Simulation summary

Crystal, Symmetry, Functional, Result
Fr4KF5, I4/m, r2SCAN meta-GGA, cell volume 544.0 Å³; number of formula units Z 2; volume per atom 27.20 Å³
CuAlSeS, I212121, r2SCAN meta-GGA, cell volume (16 atoms) 318.7 Å³